Simulation summary

Compound & Space group & Theory & Remark & Result \\
\hline
Nb2Mn & P-3m1 & PBEsol & - & unit cell volume (6 atoms) 90.26 Å³ \\
SnSi5Ge6 & P3m1 & PBEsol & - & unit cell volume (12 atoms) 267.8 Å³ \\
C16H17ClN2O3 & P-1 & r2SCAN+rVV10 & - & unit cell volume (78 atoms) 707.5 Å³ \\
Na2PtC2 (sodium platinum carbide) & P-3m1 & PBE & - & unit cell volume (Z = 1) 93.95 Å³; volume per atom 18.79 Å³ \\
Cu2Ni3Ge2 & R-3m & r²SCAN & - & unit cell volume (hexagonal axes) 254.0 Å³; number of atoms in the cell 21 \\
Ag4TiS4 (silver titanium sulfide) & I-42m & PBEsol & - & unit cell volume 376.8 Å³; number of formula units Z 2; volume per atom 20.93 Å³ \\
NiSe (nickel selenide) & F-43m & rev-vdW-DF2 & - & unit cell volume 149.4 Å³; number of formula units Z 4 \\
WCo3AlCu intermetallic & I4/mmm & PET-OMat-S (machine-learned potential) & - & unit cell volume (24 atoms) 288.6 Å³ \\
V4S3Cl2 & R3m & r²SCAN & - & unit cell volume (hexagonal axes, Z = 3) 485.2 Å³ \\
EuPd2Pt2Ag intermetallic & Imm2 & PBEsol & - & unit cell volume (Z = 2) 210.7 Å³ \\
RbBe4As3 (rubidium beryllium arsenide) & P4/mmm & CHGNet 0.3.0 (machine-learned potential) & - & unit cell volume (Z = 1) 143.1 Å³ \\
PtPd intermetallic & P-6m2 & PBEsol & - & unit cell volume (Z = 1) 29.67 Å³; volume per atom 14.83 Å³ \\
Cu2Ni2Zn4SiGe & P2/m & HSEsol & - & unit cell volume 133.9 Å³; number of atoms in the cell 10 \\
Pd2NiSi4 & R-3m & r²SCAN & - & unit cell volume (hexagonal axes) 310.6 Å³; number of atoms in the cell 21 \\
TiTaO4 (titanium tantalum oxide) & Cmmm & MACE-MPA-0 (machine-learned potential) & - & unit cell volume 137.1 Å³; number of formula units Z 2 \\
Sr2AuGa intermetallic & Amm2 & r²SCAN & - & unit cell volume 244.5 Å³; number of formula units Z 2; volume per atom 30.56 Å³ \\
Cd6SSe2Te3 & P3m1 & Stillinger-Weber (force field) & - & unit cell volume 362.4 Å³; number of atoms in the cell 12 \\
Ge7C & Pm & SevenNet-0 (machine-learned potential) & doubtful: it relaxed to a cell whose proportions differ from the given one's by over 8% & unit cell volume 158.4 Å³; number of atoms in the cell 8 \\
SrCu2Ge2 (strontium copper germanide) & I4/mmm & r²SCAN & - & unit cell volume 184.3 Å³; number of formula units Z 2 \\
MnVSn2Se8 (manganese vanadium tin selenide) & P-1 & r2SCAN+rVV10 & not the ground state & unit cell volume 282.0 Å³; number of formula units Z 1; volume per atom 23.50 Å³ \\
Sc5Ru4Ga intermetallic & P4/mmm & PBEsol & - & unit cell volume (10 atoms) 164.0 Å³; volume per atom 16.40 Å³ \\
CuAgHgGeS4 & I-4 & LDA & - & unit cell volume 324.7 Å³; number of formula units Z 2; volume per atom 20.29 Å³ \\
KLiSn2Te3 & P63/mmc & r2SCANh & - & unit cell volume (14 atoms) 459.2 Å³ \\
PtCoFe6 & R-3m & PBEsol & - & unit cell volume (hexagonal axes, Z = 3) 283.2 Å³; volume per atom 11.80 Å³ \\
YC (yttrium carbide) & I4_1/amd & r²SCAN & - & unit cell volume (16 atoms) 317.8 Å³ \\
HfTaGaC (hafnium tantalum gallium carbide) & P-3m1 & MS1 & - & unit cell volume (8 atoms) 119.9 Å³ \\
NiCu5Sn2 intermetallic & Amm2 & PBEsol & - & unit cell volume (16 atoms) 216.5 Å³; volume per atom 13.53 Å³ \\
pyroxene-type BiGaO3 & - & r²SCAN & - & unit cell volume (Z = 4) 278.4 Å³ \\
gamma-MoC & - & r²SCAN & - & unit cell volume (Z = 1) 20.68 Å³ \\
Al2Ta3Si2S12 & P-62m & r²SCAN & - & unit cell volume 776.3 Å³; number of formula units Z 2; volume per atom 20.43 Å³ \\
BeSnSb2 (beryllium tin antimonide) & I-42d & r2SCAN+rVV10 & - & unit cell volume (Z = 4) 445.0 Å³ \\
HgHf(BO3)2 & R-3 & r²SCAN & - & unit cell volume (hexagonal axes) 337.2 Å³; number of formula units Z 3 \\